DFT results

## Nb$_{48}$GaSi$_{15}$ in P1
r2SCAN results
conventional cell volume: 1091 Å³
number of formula units Z: 1
volume per atom: 17.05 Å³

## Hf$_{3}$CoPd$_{2}$Si$_{3}$ in P2$_{1}$/m
PBE results
volume of the conventional unit cell (Z = 2): 281.7 Å³
volume per atom: 15.65 Å³

## SnGeTe$_{2}$ in Cm
rev-vdW-DF2 results
cell volume: 239.8 Å³
number of formula units Z: 2
volume per atom: 29.98 Å³

## Y$_{3}$Ag$_{4}$AlS$_{8}$ in C2/m
r²SCAN+rVV10 results
volume of the unit cell: 657.9 Å³
number of atoms in the cell: 32
volume per atom: 20.56 Å³

## Sr$_{2}$YMoO$_{6}$ in C2/m
r²SCAN+U results
conventional cell volume: 279.2 Å³
number of atoms in the cell: 20

## W$_{2}$CrMo in P4/mmm
MACE-MPA-0 (machine-learned potential) results
unit cell volume: 59.75 Å³
number of formula units Z: 1

## InB$_{2}$N$_{3}$ in Fmm2
vdW-DF-cx results
unit-cell volume (24 atoms): 259.2 Å³

## marcasite-type RuP2 in Pnnm
r2SCAN results
cell volume: 87.42 Å³
number of atoms in the cell: 6
volume per atom: 14.57 Å³

## Rb$_{3}$CuMn$_{2}$Br$_{9}$ in P$\bar{3}$m1
r²SCAN+U+rVV10 results
volume of the unit cell: 431.7 Å³
number of atoms in the cell: 15
volume per atom: 28.78 Å³

## TiCo$_{6}$Ge$_{3}$Si$_{3}$ in P6mm
PBEsol results
volume of the conventional unit cell (Z = 1): 155.2 Å³
volume per atom: 11.94 Å³

## thallium hexachlorostannate (Tl$_{2}$SnCl$_{6}$) in Fm$\bar{3}$m
LDA results
cell volume V: 879.8 Å³
number of atoms in the cell: 36

## BaSr2TeS2 in Cc
GAM results
unit cell volume (24 atoms): 819.7 Å³
volume per atom: 34.15 Å³

## ordered Cd$_{0.5}$Zn$_{0.5}$S in P$\bar{6}$m2
rev-vdW-DF2 results
volume of the unit cell: 208.5 Å³
number of atoms in the cell: 8

## BaPtP$_{2}$ in P2/m
HSE06 results
unit-cell volume (Z = 1): 93.11 Å³

## 3C-silicon carbide
LAK results
unit cell volume (8 atoms): 83.21 Å³

## Sn2Te3 in P4/nmm
r²SCAN+rVV10 results
unit cell volume (10 atoms): 316.8 Å³